Calculated properties

Ag2ZnSiTe4 [I-42m] / r2SCAN+rVV10 and r2SCAN / stiffness matrix element C11: 61.8 GPa / stiffness matrix element C12: 43.2 GPa / stiffness matrix element C13: 43.7 GPa / stiffness matrix element C33: 69.2 GPa / stiffness matrix element C44: 20.0 GPa / stiffness matrix element C66: 23.5 GPa
MgCN2 [I-42d] / r2SCAN / stiffness matrix element C11: 62.1 GPa / stiffness matrix element C12: 36.5 GPa / stiffness matrix element C13: 80.8 GPa / stiffness matrix element C33: 219 GPa / stiffness matrix element C44: 20.3 GPa / stiffness matrix element C66: 10.0 GPa
La6CN2 [C2/m] / r2SCAN+rVV10 / stiffness matrix element C46: 14.6 GPa
AgGa5Al4 [C2/m, no. 12] / r2SCAN / stiffness matrix element C11: 112 GPa / stiffness matrix element C12: 42.8 GPa / stiffness matrix element C13: 54.6 GPa / stiffness matrix element C22: 103 GPa / stiffness matrix element C23: 52.3 GPa / stiffness matrix element C33: 69.8 GPa
Y2Ni4CuGe3 [P-4m2, no. 115] / r2SCAN / stiffness matrix element C11: 204 GPa / stiffness matrix element C12: 66.8 GPa / stiffness matrix element C13: 128 GPa / stiffness matrix element C33: 171 GPa / stiffness matrix element C44: 56.2 GPa / stiffness matrix element C66: 28.8 GPa
GeAsP [C2, no. 5] / r2SCAN+rVV10 / stiffness matrix element C44: 43.7 GPa / stiffness matrix element C55: 17.4 GPa / stiffness matrix element C66: 14.5 GPa / stiffness matrix element C15: -2.5 GPa / stiffness matrix element C25: -4.5 GPa / stiffness matrix element C35: -15.5 GPa
Sc2Ru3Ir [P6_3/mmc, no. 194] / r2SCAN / stiffness matrix element C11: 328 GPa / stiffness matrix element C12: 193 GPa / stiffness matrix element C13: 140 GPa / stiffness matrix element C33: 328 GPa / stiffness matrix element C44: 54.0 GPa
Mg7Si2O8(OH)6 [P6_3, no. 173] / r2SCAN / stiffness matrix element C11: 190 GPa / stiffness matrix element C12: 58.3 GPa / stiffness matrix element C13: 53.3 GPa / stiffness matrix element C33: 242 GPa / stiffness matrix element C44: 68.5 GPa
Sr2Rh4GaGe3 [P-4m2] / r2SCAN / stiffness matrix element C11: 170 GPa / stiffness matrix element C12: 84.2 GPa / stiffness matrix element C13: 96.2 GPa / stiffness matrix element C33: 150 GPa / stiffness matrix element C44: 48.9 GPa / stiffness matrix element C66: 49.6 GPa
NaCaScCl6 [P-31c] / r2SCAN+rVV10 / stiffness matrix element C11: 48.0 GPa / stiffness matrix element C12: 23.9 GPa / stiffness matrix element C13: 15.6 GPa / stiffness matrix element C33: 30.7 GPa / stiffness matrix element C44: 12.2 GPa / stiffness matrix element C15: 1.5 GPa
In2SnSiP4 [Fmm2, no. 42] / r2SCAN / stiffness matrix element C44: 45.1 GPa / stiffness matrix element C55: 32.3 GPa / stiffness matrix element C66: 30.6 GPa
Sr6MgZn [I4/mmm, no. 139] / r2SCAN / stiffness matrix element C11: 26.9 GPa / stiffness matrix element C12: 8.7 GPa / stiffness matrix element C13: 10.9 GPa / stiffness matrix element C33: 26.0 GPa / stiffness matrix element C44: 10.7 GPa / stiffness matrix element C66: 12.5 GPa